DFT results

At the DFT (r2SCAN) level, AlAu₂Ba [P6₃/mmc, No. 194] shows a Ba-site Vzz of -15.0 ×10²¹ V/m², a Ba-site field-gradient asymmetry parameter of 0.00, a Ba NQCC (absolute value) of 85.7 MHz, a highest nuclear quadrupole resonance frequency of barium of 42.9 MHz, an Al-site Vzz of 2.86 ×10²¹ V/m² and an Al-site field-gradient asymmetry parameter of 0.00.